| compound | space group | method | remark | total magnetic moment per formula unit [μ_B] |
|---|---|---|---|---|
| AlPt$_{4}$Si | P4/nmm | PBEsol | - | 0.00 |
| TaSrTeO$_{6}$ | P$\bar{3}$1c | r2SCAN | - | 0.00 |
| Ac$_{7}$O$_{8}$Te$_{2}$ | I4/mmm | r2SCAN+D4 | - | 0.00 |
| inverse spinel magnesium orthostannate | Imma | r2SCAN+rVV10 | - | 0.00 |
| Li$_{2}$GeN$_{2}$ | P2$_{1}$/c | r2SCAN+rVV10 | - | 0.00 |
| Ba2HgCdTe4 | I-42m | HSE06 | - | 0.00 |
| BeGdB | P$\bar{6}$m2 | r2SCAN | - | 7.35 |
| MnNiAg$_{2}$O$_{4}$ | P2/m | r2SCAN+U | - | 0.00 |
| Cs2RbBiTe3 | Pnma | r2SCAN+rVV10 | - | 0.00 |
| PbSc$_{2}$ | Pnma | r2SCAN | the magnetic order is undecided | 0.00 |
| PtHfVSe$_{6}$ | P3m1 | r2SCAN+rVV10 | another spin order may be lower | 1.21 |
| PbAu$_{5}$ | F$\bar{4}$3m | r2SCAN+rVV10 | - | 0.00 |
| FeCo2Ir6 | P-31m | PBEsol | not the ground state | 5.47 |
| Bi4GeTe7 | P-3m1 | r2SCAN+rVV10 | - | 0.00 |
| Al$_{2}$NiMn | P4/mmm | r2SCAN+rVV10 | - | 2.33 |
| CaBaTe$_{4}$ | P4/nbm | HSE06 | - | 0.00 |
| GeAs$_{4}$ | R$\bar{3}$m | rev-vdW-DF2 | - | 0.00 |
| SrPaPd2P2 | P-3m1 | r2SCAN | the magnetic order is undecided | 0.00 |
| RuTiS$_{2}$I$_{2}$ | Imm2 | r2SCAN+rVV10 | - | 0.00 |
| GaFe$_{3}$Sb$_{2}$ | P6/mmm | PBEsol | - | 0.00 |
| W5Mn3 | I4/mmm | LDA | another spin order may be lower | 0.68 |
| TmSr$_{2}$SbO$_{6}$ | P2$_{1}$/c | r2SCAN | 4f moments left out | 0.00 |
| Ti3ReAu2 | P4/mmm | OFR2 | another spin order may be lower | 0.95 |
| WFe$_{5}$Ba$_{5}$RbO$_{16}$ | P6$_{3}$mc | r2SCAN | - | 0.00 |
| Ti7CrAl4N4 | P63mc | r2SCAN | - | 0.00 |
| WMn$_{2}$N$_{3}$ | Cm | r2SCAN | - | 0.00 |
| FeNbB$_{2}$ | Pnma | PBEsol | - | 0.00 |
| Sc$_{2}$Si$_{5}$Sb$_{3}$ | R3m | r2SCAN+rVV10 | - | 0.00 |
| SRO | I4/mcm | PBE | - | 1.82 |
| Ru$_{3}$ThSr$_{4}$O$_{12}$ | P2$_{1}$/c | r2SCAN | - | 6.0 |
| MnCo4Ge6 | I-42m | r2SCAN | - | 5.04 |
| AuIr | P$\bar{6}$m2 | PBEsol | - | 0.33 |